Simulation summary

compound & space group & system & functional & remark & result \\
\hline
orthorhombic PtGe$_{2}$(010)/rhombohedral CuFeO$_{2}$(01$\bar{1}$2) junction & - & - & r²SCAN+rVV10 & - & shortest distance across the interface 1.88 Å; interface dipole barrier -0.12 eV \\
WMoSe4 & Cmm2 & W vacancy, in the growth that favours it most & r²SCAN+rVV10 with HSE06 band edges & - & defect formation energy at the valence band maximum (q = -4) 7.92 eV \\
Al$_{6}$As$_{5}$Sb & No. 115 & - & GFN1-xTB (tight binding) & - & frequency of the lowest Γ-point optical mode (negative values denote imaginary frequencies) -34.85 cm-1 \\
glassy Si$_{0.54}$Na$_{0.3}$Zr$_{0.16}$O$_{1.55}$ & - & - & r²SCAN+rVV10 & a learned potential made the glass & harmonic lattice specific heat C$_{V}$ at 500 K 0.861 J/(g K); harmonic lattice specific heat C$_{V}$ at 600 K 0.904 J/(g K) \\
Nb$_{6}$Mg$_{3}$O$_{11}$ & No. 164 & - & DFT-r2SCAN & - & average linear thermal expansion coefficient at 300 K 5.3 ppm/°C; linear thermal expansivity α averaged over the range 300–1000 K 6.6 ppm/°C; fully quasi-harmonic thermal expansion coefficient at 300 K 5.4 ppm/°C; average Gruneisen parameter at 300 K 1.14; (∂P/∂T)_V at 300 K 3.0 MPa/K; ΔV$_{ZP}$/V$_{static}$ 0.66 % of volume \\
PdAgF$_{4}$ & No. 12 & - & DFT-r2SCAN & - & Pugh's ductility index (B/G) 5.61; speed of sound (longitudinal) 3.95 km s⁻¹; shear sound velocity 1.50 km s⁻¹; Debye velocity 1.70 km s⁻¹; Debye temperature T$_{D}$ 207 K; minimum lattice contribution to the thermal conductivity 0.64 W/m-K \\
GaRhNiLaSb & No. 129 & - & DFT-r2SCAN & - & total DOS at the Fermi energy calculated with SOC 0.60 per eV per atom \\
Mn$_{2}$Na$_{3}$Br$_{8}$ & No. 12 & - & r²SCAN+U+rVV10 & - & magnetic moment per atom 0.69 μB per atom \\
Ga$_{6}$Mg$_{2}$Ge & No. 71 & - & DFT-r2SCAN & - & ΔH$_{f}$ 0.04 eV atom⁻¹ \\
InCoFe$_{2}$N & No. 123 & - & DFT-r2SCAN & - & bare intraband plasma frequency ħω_p 3.32 eV; smallest principal value of unscreened ħω_p 2.87 eV; position of the lowest plasmon resonance 15.23 eV; solar absorptivity of the opaque material 50 %; luminous transmittance of a 10 nm thick film 28 %; spectral width of the indefinite-permittivity range 0.00 eV \\
Hg$_{3}$Zn$_{4}$Se$_{3}$Te$_{4}$ & No. 160 & - & SevenNet-0 (machine-learned potential) & - & volume per atom 29.8 Å^3/atom \\
CoIrCuSi & F-43m & - & DFT-r2SCAN & - & imaginary part of the interband dielectric function at 0.5 eV 35; imaginary part of the interband dielectric function at 0.75 eV 51; imaginary part of the interband dielectric function at 1 eV 47; imaginary part of the interband dielectric function at 1.25 eV 46; imaginary part of the interband dielectric function at 1.5 eV 26; imaginary part of the interband dielectric function at 2 eV 15 \\